Simulation summary

Within PBEsol, tetragonal Ag2BC2 in #139 is found to have an energy of formation of 1.2 eV/atom. Within PET-OMat-S+D3(BJ) (machine-learned potential), Sc2GaN3 in Immm is found to have an energy of formation of -1.4 eV/atom. Within PBE, tetragonal ordered Ta0.75Nb0.25C in #123 is found to have an energy of formation of -0.6 eV/atom. rhombohedral Co4Si3P in #146 was studied in r²SCAN, where its energy of formation equals -0.4 eV/atom. tetragonal calcium iridium nitride (Ca5Ir2N6) in #139 was studied in PBE, where its energy of formation equals -0.6 eV/atom. monoclinic thallium mercury telluride (Tl2HgTe2) in #14 was studied in r2SCAN+rVV10, where its energy of formation equals -0.2 eV/atom. TlCl3 in C2/m was studied in r2SCAN+rVV10, where its energy of formation equals -0.9 eV/atom. Experimentally, it has a formation enthalpy of -0.816 eV/atom (YCl3 type). Within PET-MAD-S 1.6 (machine-learned potential), orthorhombic ordered Sn0.25Si0.75C in #25 is found to have an energy of formation of 0.0 eV/atom. Within r²SCAN, monoclinic chromium oxide (Cr3O5) in #15 is found to have an energy of formation of -2.3 eV/atom. rhombohedral magnesium sulfide (Mg3S2) in #155 was studied in PBEsol, where its energy of formation equals -0.7 eV/atom. NiCo2MnO6 in R3 was studied in r2SCAN+U, where its energy of formation equals -1.4 eV/atom. Within r²SCAN, tetragonal Na-Mg-Sn compound Na2MgSn5 in #122 is found to have an energy of formation of -0.2 eV/atom.